Calculated properties

BeInSiN3 (space group No. 9) was studied in DFT (r2SCAN), where its unit cell volume (24 atoms) equals 246.5 Å³ and its volume per atom equals 10.27 Å³. Within DFT (r2SCAN), silver thioarsenate (space group No. 121) is found to have a cell volume (16 atoms) of 362.9 Å³. Within DFT (r2SCAN), sodium hexafluoroantimonate (space group No. 148) is found to have a unit-cell volume (hexagonal axes) of 364.1 Å³ and a number of atoms in the cell of 24. MnFe2Ni3 (space group No. 123) was studied in PET-OMat-S (machine-learned potential), where its unit cell volume (6 atoms) equals 67.83 Å³. Within PET-MAD-S 1.6 (machine-learned potential), Na2LiVS2Se2 (space group No. 3) is found to have a volume of the unit cell (8 atoms) of 281.0 Å³ and a volume per atom of 35.13 Å³. Within r2SCAN+SOC, Rh2Cd3AuZn6 (space group No. 107) is found to have a volume of the conventional unit cell (Z = 2) of 378.8 Å³ and a volume per atom of 15.78 Å³. InB3AsSb3 (space group Pmm2) was studied in DFT (r2SCAN), where its conventional cell volume (8 atoms) equals 174.9 Å³. Zn2GeVP4 (space group No. 82) was studied in DFT (r2SCAN), where its unit cell volume (Z = 2) equals 319.3 Å³. GaAlSb2 (space group No. 115) was studied in PET-OMAD-S (machine-learned potential), where its unit cell volume (4 atoms) equals 115.3 Å³. Within DFT (r2SCAN), α-dysprosium(III) sulfide is found to have a unit cell volume (20 atoms) of 429.0 Å³. Within DFT (r2SCAN), Pt5Ag2Zn (space group No. 139) is found to have a unit cell volume (16 atoms) of 247.5 Å³. NaNbS2 (space group No. 187) was studied in r2SCAN+rVV10, where its conventional cell volume equals 70.96 Å³ and its number of atoms in the cell equals 4.